DFT results

With r2SCAN+rVV10, we obtain for Sb2PoSe2 (space group R3m, rhombohedral) a field gradient Vzz (Po) of 15.7 ×10²¹ V/m² and a field gradient's asymmetry (Po) of 0.00. With r2SCAN with HSE06 band edges, we obtain for an oxygen vacancy in CsSm(CO3)2 (space group C2/c, monoclinic) (site 8f at 0.24 0.47 0.37) (remark: further charges may be stable) a zero phonon line (electron capture at charge +2) of 3.25 eV and a classical barrier to nonradiative capture (electron capture at charge +2) of 0.06 eV. With r2SCAN+U, we obtain for MnTe2O5 (space group Pbcn, orthorhombic) a thermal expansion at 300 K (a) of 0.9 ppm/K, a thermal expansion at 300 K (b) of 5.2 ppm/K and a thermal expansion at 300 K (c) of 19.0 ppm/K. With r2SCAN, we obtain for α-BiBO (space group C2, monoclinic) an energy above hull of 12 meV/atom, a cohesive energy of 6.09 eV/atom, a density of 4.93 g/cm³ and a formation energy with spin-orbit coupling of -2.246 eV/atom. When it is measured, the density is 4.9 g/cm³.